* BaSnF6 [Fm-3m], +0.8% biaxial strain in the (001) plane: PET-MAD-S 1.6 (machine-learned potential) lowest optical phonon at the zone centre (negative if imaginary) 28.03 cm⁻¹
* Cl1 Li1 O2 [Cmcm], external pressure of 2 GPa: r2SCAN+D3(BJ) lowest optical phonon at the zone centre (negative if imaginary) 46.05 cm⁻¹